At the r²SCAN+U+rVV10 level, Cu2AlBr6 (C2/m) shows a Bader partial charge averaged over Cu sites of 0.66 e, a Bader partial charge averaged over Al sites of 2.35 e and a Bader partial charge averaged over Br sites of -0.61 e. According to DFT (r2SCAN), Rh₆YSrB₄ (Pmmm, orthorhombic) has a Bader partial charge averaged over Sr sites of 1.32 e, a Bader partial charge averaged over Y sites of 1.64 e, a Bader partial charge averaged over Rh sites of -0.44 e and a Bader partial charge averaged over B sites of -0.08 e.